Computed values

formula & space group & system & method & remark & result \\
\hline
hexagonal BiSnRb & P6$_{3}$mc, hexagonal & - & DFT (r2SCAN) & - & energy of formation -0.35 eV per atom \\
Ni6CuAgIn4 & I4/mmm & - & PET-OMat-S (machine-learned potential) & without LO-TO splitting & top optical phonon 221 cm⁻¹ \\
monoclinic Sb$_{2}$S$_{3}$ (antimony trisulfide) & C2/m, monoclinic & conduction-band electrons & HSE06 with spin–orbit coupling & - & Seebeck coefficient at 600 K (doping 1e+18 per cm³) -578 μV/K; Seebeck coefficient at 600 K (doping 1e+19 per cm³) -381 μV/K; Seebeck coefficient at 600 K (doping 1e+20 per cm³) -192 μV/K; Seebeck coefficient at 600 K (doping 1e+21 per cm³) -38 μV/K \\
triclinic V$_{7}$S$_{8}$ & P-1, triclinic & (100) facet, top layer 2 S, then 2 V & DFT (r2SCAN) & - & work function 5.15 eV \\
orthorhombic Zn$_{8}$SeTe$_{7}$ & Pmm2, orthorhombic & +1.2% shear deformation between [100] and [001] & BEEF-vdW & - & median energy of the optical transitions 4.461 eV \\
orthorhombic Tm$_{3}$B$_{5}$O$_{12}$ & Pmna, orthorhombic & fluorine substitutional on oxygen, Wyckoff site 4h, x = 0, y = 0.24, z = 0.93, growth conditions giving the lowest defect formation energy & r2SCAN with HSE06 band edges & - & formation energy with Fermi level at valence band top (charge +1) -3.27 eV; formation energy with Fermi level at valence band top (charge 0) 2.96 eV; formation energy with Fermi level at valence band top (charge -1) 8.43 eV \\
orthorhombic Pt$_{2}$La$_{5}$Si$_{2}$ & Cmce, orthorhombic & - & DFT (r2SCAN) & - & hydrostatic bulk modulus 65.6 GPa \\
triclinic SrAgS$_{2}$O$_{8}$ & P-1, triclinic & - & DFT (r2SCAN) & - & elastic constant (C45) 0.5 GPa; elastic constant (C46) -0.8 GPa; elastic constant (C56) -8.6 GPa \\
rhombohedral PuMnMg$_{2}$O$_{6}$ & R3, rhombohedral & - & r2SCAN+U & - & electron density of states mass 2.7 m_e; effective density of conduction states at 300 K 1.1e+20 per cm³; distance to the next conduction band of its spin 0.28 eV; distance to the conduction bottom of the other spin 1.39 eV; hole mass 5.2 m_e; hole density of states mass 6.6 m_e \\
hexagonal TlMgLi & P6$_{3}$/mmc, hexagonal & - & DFT (r2SCAN) & - & permittivity at 633 nm (ε1) -16; permittivity at 633 nm (ε2) 12 \\
Ta$_{2}$AlC/InAlAs$_{2}$(001) interface & - & - & DFT (r2SCAN) & - & interface energy 0.64 J/m² \\
MgGeP2 & P-4m2 & - & r2SCAN with spin–orbit coupling & The undoped crystal's own electrons and holes change the coefficient by 10 μV/K or more up to 10¹⁸ per cm³ at 600 K and up to 10¹⁹ at 900 K, and the second set's often at heavier doping and lower temperature too. Those values, of which some even have their sign reversed, hang on the gap, and on giving electrons and holes the same relaxation time. r2SCAN usually makes a gap too narrow. HSE06 gives these bands a gap of 1.01 eV & undoped Seebeck coefficient (300 K) -462 μV/K; undoped Seebeck coefficient (600 K) -225 μV/K; undoped Seebeck coefficient (900 K) -155 μV/K \\
cubic RhRuLu$_{2}$ & Fm-3m, cubic & - & DFT (r2SCAN) & - & wavelength (dip in reflectance) 400 nm; reflectance (dip in reflectance) 32 % \\
monoclinic TiGeTe$_{6}$ & C2/m, monoclinic & neutral germanium vacancy, Ge-rich conditions & r2SCAN+rVV10 & - & change of net moment 0.0 μB \\
orthorhombic ScSbO$_{4}$ & Cmmm, orthorhombic & - & DFT (r2SCAN) & - & strongest infrared line 392 cm-1; strongest infrared line's intensity 2008 km/mol; total infrared intensity 5797 km/mol; highest polar longitudinal frequency 837 cm-1 \\
Tl4GeSe4 & C2/c & - & r2SCAN+rVV10 & - & mean electron mass 0.42 electron masses \\